Simulation summary

With r2SCAN, we obtain for the (101) Al₂₁Pd₈ surface (space group I4₁/a) (top layer Al, then PdAl₃) a tensile surface stress averaged over directions of 2.1 N/m.

Calculations on Be₃K₄O₅ (space group C2/c) (evaluated at temperature T = 300 K) with r2SCAN yield a median speed (heat carriers along the worst direction) of 2.1 km/s and a median lifetime (heat carriers along the worst direction) of 3.3 ps.

Calculations on ScBr₃ (space group R3̄) with r²SCAN+rVV10 yield a quadrupole coupling size (Br) of 95.0 MHz and a highest NQR line (Br) of 47.8 MHz.

With r2SCAN, we obtain for Mg3Pd (space group Pmmn) a resistivity times mean free path along worst axis of 13.7 ×10⁻¹⁶ Ω m².